First-principles data

rhombohedral Ti-Co compound Ti4Co3 in No. 148 was studied in r2SCAN + spin-orbit coupling, where its spin magnetisation equals 0.10 T.
Within r2SCAN + spin-orbit coupling, orthorhombic Fe-Ni compound Fe7Ni5 in No. 65 is found to have a spin magnetisation of 2.03 T.
Within r2SCAN + spin-orbit coupling, tetragonal V-Cr-Ir compound VCr3Ir12 in No. 123 is found to have a spin magnetisation of 0.23 T.
Within r2SCAN + spin-orbit coupling, tetragonal V-Fe-Rh compound VFeRh2 in No. 123 is found to have a spin magnetisation of 0.52 T.
rhombohedral magnesium manganese tin oxide Mg2MnSnO6 in No. 146 was studied in r2SCAN + spin-orbit coupling, where its spin magnetisation equals 0.34 T.
Within r2SCAN + spin-orbit coupling, MnWF6 in R-3 is found to have a spin magnetisation of 0.30 T.
Sc4TiCo5 in P4/mmm was studied in r2SCAN + spin-orbit coupling, where its spin magnetisation equals 0.13 T.
Within r2SCAN + spin-orbit coupling, CrNbVO6 in P42nm is found to have a spin magnetisation of 0.49 T.
tetragonal Mg-Mn-Pd compound MgMnPd14 in No. 123 was studied in r2SCAN + spin-orbit coupling, where its spin magnetisation equals 0.36 T.
NiPd4Zn3 in P4/mmm was studied in r2SCAN + spin-orbit coupling, where its spin magnetisation equals 0.08 T.
rhombohedral Co-Ni-Pt compound Co6NiPt12 in No. 148 was studied in r2SCAN + spin-orbit coupling, where its spin magnetisation equals 0.77 T.
Within r2SCAN + spin-orbit coupling, Cr2MnFe in Pmmm is found to have a spin magnetisation of 0.71 T.
cubic Hf-Zr-Mn-Fe compound HfZrMnFe in No. 216 was studied in r2SCAN + spin-orbit coupling, where its spin magnetisation equals 0.65 T.
Within r2SCAN + spin-orbit coupling, VRh5Pt6 in Immm is found to have a spin magnetisation of 0.05 T.
rhombohedral Y-Co-Os compound Y2CoOs3 in No. 166 was studied in r2SCAN + spin-orbit coupling, where its spin magnetisation equals 0.12 T.
Within r2SCAN + spin-orbit coupling, monoclinic Fe-Ni-Pt compound Fe2Ni3Pt in No. 12 is found to have a spin magnetisation of 1.40 T.